Computed values

r²SCAN+U+rVV10 predicts that CuFeI₂Cl₂ (P1) has an energy above hull of 138 meV/atom, a density of 4.13 g/cm³ and a formation energy with spin-orbit coupling of -0.549 eV/atom.
r²SCAN+rVV10 gives Ba₄As₂O (I4mm) an electron mass (in the ab plane) of 0.22 m_e and an electron mass (along c) of 0.88 m_e.
HSE06 + spin-orbit coupling gives the AlGaP (Al fraction 0.8125)/ZnMgS (Zn fraction 0.75) interface (substrate: In₀.₀₆₂₅Ga₀.₉₃₇₅P(110)) (remark: this method failed a lab check: barrier for electrons) an electron barrier from the first layer into the second of 0.286 eV.
HSE06 gives CaLa₂TiO₆ (P2₁/c) a net moment of 0.00 μB/atom.
r²SCAN+U gives Ba₂MnTeO₆ (Fm-3m) (absolute temperature 300 K) a frequency below which heat is carried (50%) of 78 cm-1 and a frequency below which heat is carried (90%) of 180 cm-1.
GW (G₀W₀@r²SCAN) gives TaMo₂O₆ (P4₂nm) a quasiparticle weight at valence top of 0.67 and a quasiparticle weight at conduction bottom of 0.68.
r²SCAN+U predicts that HfVO4 (C2/m) has a volume of 13.0 Å³/atom.
r2SCAN gives Y₄Zn₂S (C2/m) an electrons per atom (filled shells, Y 4d) of 2.2, a band centre from the Fermi level (filled shells, Y 4d) of -1.69 eV, an electrons per atom (filled shells, Zn 3d) of 9.9, a band centre from the Fermi level (filled shells, Zn 3d) of -7.08 eV, an electrons per atom (filled shells, S 3p) of 4.6 and a band centre from the Fermi level (filled shells, S 3p) of -5.06 eV.